Task: estimate the r2SCAN result for Al$_2$AgNaS$_4$ (Pc).
Answer: mass density 2.93 g/cm^3 and E$_{coh}$ per atom 4.02 eV atom⁻¹

Task: estimate the r2SCAN result for AgLiF$_4$ (Pmna).
Answer: mass density 4.34 g/cm^3, formation energy with respect to competing phases 36 meV/atom and E$_{coh}$ per atom 3.18 eV atom⁻¹

As measured, Ga2ZnSe4 (I-4) has a density of 5.21 g/cm³ (defect chalcopyrite, structure assignment uncertain) and a = 5.496, c = 10.99 Å (defect chalcopyrite, 298 K, structure assignment uncertain).
Q: What does PBEsol give for defect chalcopyrite Ga$_2$ZnSe$_4$ (I$\bar{4}$)?
A: The mass density is 5.252 g/cm^3, the average nearest-neighbor distance ⟨d$_{NN}$⟩ is 2.427 angstrom, the unit cell dimension a is 5.505 angstrom, the lattice constant c is 10.87 angstrom and the average distance from the Se site to its 3 nearest neighbors is 2.433 angstrom.

As measured, MgSiO3 (Pbcn) has a density of 3.1 g/cm³ (protoenstatite, theoretical density).
Task: estimate the r2SCAN result for protoenstatite (MgSiO$_3$).
Answer: mass density 3.10 g/cm^3, formation energy with respect to competing phases 6 meV/atom and E$_{coh}$ per atom 6.04 eV atom⁻¹

Q: What does r2SCAN give for BeTlNaF$_4$ (I$\bar{4}$)?
A: The mass density is 4.53 g/cm^3.

Experimentally, BaSO4 (Pnma) has a cohesive energy of 2929 kJ/mol (298 K, standard enthalpy of atomisation). Experimentally, BaSO4 (orthorhombic, Pnma) has a density of 4.5 g/cm³ (298 K).
Task: estimate the PBE result for BaSO$_4$ (P2$_1$/m).
Answer: mass density 4.23 g/cm^3, formation energy with respect to competing phases 26 meV/atom and E$_{coh}$ per atom 5.11 eV atom⁻¹

Q: What does r2SCAN+U give for MnCuF$_4$ (P2$_1$)?
A: The mass density is 4.77 g/cm^3 and the formation energy with respect to competing phases is 11 meV/atom.

Task: estimate the r2SCAN result for LiSbS$_2$ (Cc).
Answer: mass density 3.65 g/cm^3 and E$_{coh}$ per atom 3.26 eV atom⁻¹

Q: What does r2SCAN+rVV10 give for InNa$_5$S$_4$ (P2$_1$2$_1$2)?
A: The mass density is 2.48 g/cm^3 and the E$_{coh}$ per atom is 3.25 eV atom⁻¹.

Task: estimate the r2SCAN result for InNiMgSc (F$\bar{4}$3m).
Answer: mass density 5.84 g/cm^3, E$_{coh}$ per atom 3.50 eV atom⁻¹ and total DOS at the Fermi energy 0.253 per eV per atom

Q: What does r2SCAN+U give for U$_2$KO$_6$ (Fm$\bar{3}$m)?
A: The mass density is 6.70 g/cm^3 and the formation energy with respect to competing phases is 44 meV/atom.

Q: What does PBE give for DyIr2Si (I41/amd)?
A: The mass density is 13.23 g/cm^3, the formation energy with respect to competing phases is -38 meV/atom and the total DOS at the Fermi energy is 0.36 per eV per atom.